Formula & Symmetry & Case & Functional & ε_s & experiment \\
\hline
GdAlO3 perovskite & Pnma & - & r2SCAN+D3, with HSE06's ε∞ & 18.7 & static permittivity = 18 (perovskite, ceramic, at microwave frequency) \\
BaCu2F8 & C2 & - & DFT (r2SCAN) & 6.8 & - \\
Rb2WO2F4 & C2/m & - & DFT (PBEsol) & 11.1 & - \\
M'-YTaO4 & - & - & DFT (r2SCAN) & 15.8 & - \\
Na2LiO3 & Cm & - & DFT (PBEsol) & 5.6 & - \\
BaNiF6 & R-3m & - & DFT (PBEsol) & 9.4 & - \\
wurtzite-kesterite Cu2ZnSiS4 & - & (001) plane strained biaxially by +1.5%, remaining dimensions unchanged & DFT (PBEsol) & 9.9 & - \\
ordered Cs1.5Rb0.5Te & P-4m2 & -0.75% (001) biaxial strain & r2SCAN+D3(BJ) & 5.6 & - \\
Ca4Bi2AsPO12 & Cm & - & DFT (PBEsol) & 12.4 & - \\
BaZnIrO5 & C2/c & - & r2SCAN and HSE06 & 22.5 & - \\
Cs2TeCl4Br2 & I4/mmm & - & DFT (PBEsol) & 7.8 & - \\
Ag2Co3F8 & C2/m & - & r2SCAN+U and HSE06 & 6.7 & - \\